Calculated properties

DFT (PBEsol) predicts that tetragonal Ga2 Mo1 Rh3 in P4/mmm, no. 123 has a density of states within about 0.2 eV of the Fermi level of 0.481 states/eV per atom, a shear modulus (Hill average) of 99.85 GPa, a Young's modulus (Hill average) of 263.1 GPa, an elastic constant C11 of 410.6 GPa, an elastic constant C12 of 116.9 GPa and an elastic constant C13 of 206.4 GPa.

phonons at Γ and the response to a field (r2SCAN) gives trigonal Ba1 Mg2 Sb2 in P-3m1, no. 164 (temperature: 300, bands: hse06, carriers: electrons, doping: 19) a static permittivity, as AMSET was given it of 14.5 and a polar phonon's effective energy of 21 meV.

DFT (r2SCAN) predicts that IrCu3 in Pmmm (on the lattice of IrRh3) has an electron-phonon coupling constant λ of 0.649 and an electrons' mean free path at 300 K of 4.215 nm.

PBE0 gives Ge on La's site next to Y on La's site in hexagonal La2O3 in P-3m1 (remark: Ge_La–Y_La(-1) has rearranged away from the named sites; the host may rearrange around Ge_La–Y_La(-1); the host may rearrange around Ge_La–Y_La(-3)) a transition level above valence band (-1/-3) of 4.88 eV.

PET-OMat-S (machine-learned potential) predicts that Cd3Hg2S4Te in Imm2 has an energy of formation of -0.40 eV/atom.

DFT (r2SCAN) gives orthorhombic Ba1 O2 Pd1 in Cmcm, no. 63 an energy above hull of 21 meV/atom, a cohesive energy of 4.76 eV/atom and a density of 6.02 g/cm³.

r2SCAN+D3(BJ) gives orthorhombic C4H16Cl6N2Pt in Immm, no. 71 (pressure: 4 GPa) a computed smallest direct gap of 2.263 eV.

DFT (r2SCAN) gives YWN3 in Cmcm (at 600 K) a lattice thermal conductivity (a) of 12 W/(m K), a lattice thermal conductivity (b) of 3.4 W/(m K) and a lattice thermal conductivity (c) of 7.0 W/(m K).